First-principles data

formula & symmetry & theory & remark & result \\
\hline
HfTi3N & C2/m & DFT-r2SCAN & - & unit cell volume 315.2 Å³; number of atoms in the cell 20 \\
SrNiIn3 & I4mm & DFT-r2SCAN & - & unit-cell volume (10 atoms) 243.8 Å³; volume per atom 24.38 Å³ \\
Fe2Bi2O7 & C2/m & DFT-HSE06 & doubtful & conventional cell volume (22 atoms) 315.8 Å³; volume per atom 14.36 Å³ \\
La3AgO5 & P2_1/m & DFT-r2SCAN & - & unit cell volume (Z = 8) 1299 Å³ \\
Sr3Co2N3 & I4/mmm & DFT-r2SCAN & - & cell volume V 288.0 Å³; number of formula units Z 2 \\
beta-FeB & Pnma & DFT (LDA) & - & volume of the unit cell 60.08 Å³; number of formula units Z 4; volume per atom 7.510 Å³ \\
AlBN2 & Pmma & DFT (LDA) & - & cell volume V 89.68 Å³; number of atoms in the cell 8 \\
Zr2GaSi & P2_1/m & DFT-r2SCAN & - & unit cell volume (Z = 2) 147.5 Å³ \\
Ag2CdSiS4 & I-42m & DFT (LDA) & - & conventional cell volume (Z = 2) 337.6 Å³ \\
HfNb2CN2 & P-3m1 & DFT-r2SCAN & - & unit cell volume (Z = 1) 68.48 Å³; volume per atom 11.41 Å³ \\
In2AlN2As & Pm & MACE-MPA-0 (machine-learned potential) & - & cell volume V 208.2 Å³; number of atoms in the cell 12; volume per atom 17.35 Å³ \\
RuCu3 & P4/mmm & PET-OMAD-S (machine-learned potential) & - & unit cell volume 47.90 Å³; number of formula units Z 1; volume per atom 11.97 Å³ \\
Pb4CdS3Se2 & I4mm & SevenNet-0 (machine-learned potential) & - & cell volume (20 atoms) 545.8 Å³ \\
Ga4Se3 & Pnnm & vdW-DF-cx & - & cell volume 623.0 Å³; number of atoms in the cell 28 \\
TiVO4 & Pc & r2SCAN+U & - & unit cell volume (24 atoms) 217.9 Å³ \\
Li2Ti3S6 & C2/m & DFT-r2SCAN & - & cell volume (22 atoms) 384.3 Å³ \\